DFT results

Formula  Method  Remark  Calculated band gap including tail states [eV]
amorphous Si73Y27 oxide  HSE  a learned potential made the glass  5.723